Ba2MgZrS5 (Cmc21) by r2SCAN+rVV10 => shear modulus 26.2 GPa, Young's modulus 66.5 GPa, Poisson ratio 0.27, density 4.02 g/cm³, hydrostatic bulk modulus 46.9 GPa, universal anisotropy index 0.50
SnPtSrGe₂ (I4mm, #107) by DFT-r2SCAN => shear modulus 27.6 GPa, Young's modulus 74.5 GPa, Poisson ratio 0.35, density 8.05 g/cm³, hydrostatic bulk modulus 82.7 GPa, universal anisotropy index 0.04
Ga₃CrV₁₂ (Pmmm, #47) by DFT-r2SCAN => shear modulus 79.2 GPa, Young's modulus 206 GPa, Poisson ratio 0.30, density 6.78 g/cm³, hydrostatic bulk modulus 172 GPa, universal anisotropy index 0.14
Sn2Te3 (Pnma) by DFT-r2SCAN => shear modulus 8 GPa, Young's modulus 20 GPa
A15 Nb3Pt (Pm-3n) by DFT-r2SCAN => shear modulus 87 GPa, Young's modulus 231 GPa
RhNi₂S₄ (Imma, #74) by DFT-r2SCAN => shear modulus 47.9 GPa, Young's modulus 123 GPa, Poisson ratio 0.28, density 5.32 g/cm³, hydrostatic bulk modulus 95.1 GPa
Sc₂YO₄ (Pm, #6) by DFT-r2SCAN => shear modulus 95 GPa, Young's modulus 240 GPa
cubic TiS₂ by DFT-r2SCAN => shear modulus 34 GPa, Young's modulus 85 GPa